According to DFT-PBE, ZnTaB4 (P6/mmm) has a conventional cell volume (Z = 1) of 56.88 Å³.
According to DFT (r2SCAN), Fe2CoCuN (P4/mmm) has a unit cell volume (Z = 1) of 53.55 Å³.